Calculated properties

[DFT-r2SCAN] Ga₄CuNi₂Ca [No. 166]: plasma frequency = 5.76 eV, rms electron group velocity at EF = 7.24 ×10⁵ m/s, ρλ = 11.3 ×10⁻¹⁶ Ω m², ωp,min = 3.14 eV, largest intraband plasma frequency = 6.69 eV, product of bulk resistivity and mean free path (ρ0λ) along the optimal axis = 8.65 ×10⁻¹⁶ Ω m²
[DFT-r2SCAN] TiPdPtCu [F-43m]: plasma frequency = 5.14 eV, rms electron group velocity at EF = 4.95 ×10⁵ m/s, ρλ = 9.40 ×10⁻¹⁶ Ω m²
[DFT-r2SCAN] AgPd2Se4 [Fd-3m]: plasma frequency = 2.59 eV, rms electron group velocity at EF = 3.15 ×10⁵ m/s, ρλ = 25.3 ×10⁻¹⁶ Ω m²
[r2SCAN+rVV10] AgSe₄ [No. 14]: plasma frequency = 2.83 eV, rms electron group velocity at EF = 5.81 ×10⁵ m/s, ρλ = 36.7 ×10⁻¹⁶ Ω m², ωp,min = 1.85 eV, largest intraband plasma frequency = 3.67 eV, product of bulk resistivity and mean free path (ρ0λ) along the optimal axis = 23.6 ×10⁻¹⁶ Ω m²
[DFT-r2SCAN] In₆Ni₃La [No. 59]: plasma frequency = 3.68 eV, rms electron group velocity at EF = 4.95 ×10⁵ m/s, ρλ = 18.7 ×10⁻¹⁶ Ω m², ωp,min = 2.58 eV, largest intraband plasma frequency = 4.57 eV, product of bulk resistivity and mean free path (ρ0λ) along the optimal axis = 12.1 ×10⁻¹⁶ Ω m²
[DFT-r2SCAN] ZnPdRhHf [No. 119]: plasma frequency = 5.02 eV, rms electron group velocity at EF = 7.20 ×10⁵ m/s, ρλ = 14.3 ×10⁻¹⁶ Ω m², ωp,min = 2.89 eV, largest intraband plasma frequency = 7.68 eV, product of bulk resistivity and mean free path (ρ0λ) along the optimal axis = 6.12 ×10⁻¹⁶ Ω m²
[DFT-r2SCAN] InYb₃C [No. 221]: plasma frequency = 2.70 eV, rms electron group velocity at EF = 1.66 ×10⁵ m/s, spin polarization of the current = -1 %
[DFT-r2SCAN] AlPt₂Pa [No. 194]: plasma frequency = 3.55 eV, rms electron group velocity at EF = 3.68 ×10⁵ m/s, ρλ = 15.4 ×10⁻¹⁶ Ω m², ωp,min = 3.28 eV, largest intraband plasma frequency = 4.03 eV, product of bulk resistivity and mean free path (ρ0λ) along the optimal axis = 12.9 ×10⁻¹⁶ Ω m²
[DFT-r2SCAN] NiNb₄C₂ [No. 63]: plasma frequency = 2.81 eV, rms electron group velocity at EF = 2.65 ×10⁵ m/s, ρλ = 18.5 ×10⁻¹⁶ Ω m², ωp,min = 2.14 eV, largest intraband plasma frequency = 3.51 eV, product of bulk resistivity and mean free path (ρ0λ) along the optimal axis = 12.6 ×10⁻¹⁶ Ω m²
[DFT-r2SCAN] Mg5Ag6Ge [Immm]: plasma frequency = 5.94 eV, rms electron group velocity at EF = 9.91 ×10⁵ m/s, ρλ = 14.5 ×10⁻¹⁶ Ω m², ωp,min = 5.45 eV, largest intraband plasma frequency = 6.64 eV, product of bulk resistivity and mean free path (ρ0λ) along the optimal axis = 12.1 ×10⁻¹⁶ Ω m²
[DFT-r2SCAN] Zn₃PtCa₄ [No. 25]: plasma frequency = 3.93 eV, rms electron group velocity at EF = 4.68 ×10⁵ m/s, ρλ = 16.6 ×10⁻¹⁶ Ω m², ωp,min = 2.79 eV, largest intraband plasma frequency = 4.89 eV, product of bulk resistivity and mean free path (ρ0λ) along the optimal axis = 11.3 ×10⁻¹⁶ Ω m²
[DFT-r2SCAN] Rh₂LaCa [No. 225]: plasma frequency = 4.94 eV, rms electron group velocity at EF = 6.60 ×10⁵ m/s, ρλ = 13.5 ×10⁻¹⁶ Ω m²
[DFT-r2SCAN] Pt₂Ti₂Y [No. 139]: plasma frequency = 3.83 eV, rms electron group velocity at EF = 3.85 ×10⁵ m/s, ρλ = 13.7 ×10⁻¹⁶ Ω m², ωp,min = 3.81 eV, largest intraband plasma frequency = 3.85 eV, product of bulk resistivity and mean free path (ρ0λ) along the optimal axis = 13.1 ×10⁻¹⁶ Ω m²
[DFT-r2SCAN] Mg₃Ca₂Sr [No. 123]: plasma frequency = 5.13 eV, rms electron group velocity at EF = 6.41 ×10⁵ m/s, ρλ = 12.9 ×10⁻¹⁶ Ω m², ωp,min = 4.98 eV, largest intraband plasma frequency = 5.21 eV, product of bulk resistivity and mean free path (ρ0λ) along the optimal axis = 12.5 ×10⁻¹⁶ Ω m²
[DFT-r2SCAN] Sr6Mg7 [R-3m]: plasma frequency = 3.28 eV, rms electron group velocity at EF = 4.11 ×10⁵ m/s, ρλ = 20.3 ×10⁻¹⁶ Ω m², ωp,min = 3.13 eV, largest intraband plasma frequency = 3.36 eV, product of bulk resistivity and mean free path (ρ0λ) along the optimal axis = 19.5 ×10⁻¹⁶ Ω m²
[DFT-r2SCAN] InPd₂Y₄Ge₄ [No. 12]: plasma frequency = 2.14 eV, rms electron group velocity at EF = 3.76 ×10⁵ m/s, ρλ = 43.6 ×10⁻¹⁶ Ω m², ωp,min = 1.45 eV, largest intraband plasma frequency = 2.82 eV, product of bulk resistivity and mean free path (ρ0λ) along the optimal axis = 27.0 ×10⁻¹⁶ Ω m²